First-principles data

At the r2SCAN+DMFT at 600 K with no U on the anions, paramagnetic, from the conductivity under 0.5 eV level, NaRuO2 (space group C2/m) (double counting: following, bands: r2scan, kelvin: 600, wavelength: 633) shows a plasma energy of the conductivity under 0.5 eV by DMFT of 1.71 eV.

At the r2SCAN+DMFT at 600 K with no U on the anions and a fixed double counting, paramagnetic, from the conductivity under 0.5 eV level, CaNiN (space group P42/mmc) (double counting: fixed, bands: r2scan, kelvin: 600, wavelength: 633) shows a plasma energy of the conductivity under 0.5 eV by DMFT of 3.72 eV.